Computed values

Formula, Space group, System, Functional, Remark, Result
Sn2O(CN2), Pccn, "fluorine incorporated on the oxygen sublattice, host decomposition products as atomic reservoirs", r2SCAN with HSE06 band edges, -, formation energy at the VBM for charge state -1 3.23 eV
CaP, P-62m, "germanium incorporated on the phosphorus sublattice, 4h site at (1/3, 2/3, 0.2), under growth conditions most favorable to the defect", r2SCAN with HSE06 band edges, -, formation energy at the VBM for charge state +2 1.47 eV; formation energy at the VBM for charge state +1 0.96 eV; formation energy at the VBM for charge state 0 1.11 eV; formation energy at the VBM for charge state -1 1.64 eV
CdZnSe2, R3m, "zinc-on-cadmium antisite, in the growth environment that most promotes this defect", r2SCAN+rVV10 with HSE06 band edges, "Its formation energy is below zero at every Fermi level, so either the crystal takes up this defect in bulk, or a competing phase that would limit it isn't listed", formation energy at the VBM for charge state 0 -0.11 eV
SrAgSF, P4/nmm, "Li on Sr's site, in the growth that favours it most", r2SCAN with HSE06 band edges, "The perfect crystal gains by a distortion that a defect or a carrier set off in another calculation, so it is probably unstable at 0 K, and these numbers are for the undistorted form", formation energy at the VBM for charge state 0 1.65 eV; formation energy at the VBM for charge state -1 1.70 eV
YInF6, Fm-3m, "tin incorporated on the indium sublattice, in the growth environment that most promotes this defect", r2SCAN with HSE06 band edges, -, formation energy at the VBM for charge state +1 -5.02 eV; formation energy at the VBM for charge state 0 1.43 eV; formation energy at the VBM for charge state -1 7.45 eV
AgBiF4, P4/mmm, "bismuth-on-silver antisite, in the growth environment that most promotes this defect", r2SCAN with HSE06 band edges, further charges may be stable, formation energy at the VBM for charge state +2 -2.02 eV
brannerite-type CdV2O6, -, "indium incorporated on the cadmium sublattice, in the growth environment that most promotes this defect", r2SCAN with HSE06 band edges, further charges may be stable, formation energy at the VBM for charge state +1 -2.45 eV; formation energy at the VBM for charge state 0 0.47 eV; formation energy at the VBM for charge state -1 4.77 eV
HgCdTeSe, R3m, "missing mercury atom, in the growth environment that most promotes this defect", r2SCAN+rVV10 with HSE06 band edges, further charges may be stable, formation energy at the VBM for charge state +2 1.73 eV; formation energy at the VBM for charge state 0 1.07 eV; formation energy at the VBM for charge state -2 1.37 eV
GeIrSe, P21, "interstitial hydrogen, in the growth environment that most promotes this defect", r2SCAN with HSE06 band edges, further charges may be stable, formation energy at the VBM for charge state +1 0.39 eV; formation energy at the VBM for charge state 0 1.58 eV
Ca2VO4Cl, Pbcm, "calcium-on-vanadium antisite, in the growth environment that most promotes this defect", r2SCAN with HSE06 band edges, -, formation energy at the VBM for charge state +3 1.77 eV; formation energy at the VBM for charge state +2 2.72 eV; formation energy at the VBM for charge state +1 4.12 eV; formation energy at the VBM for charge state 0 5.78 eV; formation energy at the VBM for charge state -1 8.27 eV; formation energy at the VBM for charge state -2 10.42 eV
BaGe4O9, P321, "O vacancy, site 6g at 0.25 0.51 0.33, in the growth that favours it most", r2SCAN with HSE06 band edges, further charges may be stable, formation energy at the VBM for charge state +2 -4.88 eV; formation energy at the VBM for charge state +1 -1.70 eV; formation energy at the VBM for charge state 0 0.77 eV
monoclinic Li3BN2, -, "missing nitrogen atom, Wyckoff site 4e at 0.49, 0.2, 0.13, growth conditions giving the lowest defect formation energy", r2SCAN with HSE06 band edges, further charges may be stable, formation energy at the VBM for charge state +1 -1.63 eV; formation energy at the VBM for charge state 0 1.89 eV; formation energy at the VBM for charge state -1 6.12 eV; formation energy at the VBM for charge state -2 10.81 eV; formation energy at the VBM for charge state -3 16.22 eV